Simulation summary

DFT (r2SCAN) run on MnAu5Bi (P4/mmm) finished: volume = 20.2 Å³ per atom